Crystal	Space group	Method	Orientationally averaged unscreened plasma frequency [eV]	Orientationally averaged ρλ figure of merit [10⁻¹⁶ Ω m²]
In3Zn	Pm-3m	r2SCAN+D3(BJ)-ATM	10.70	7.301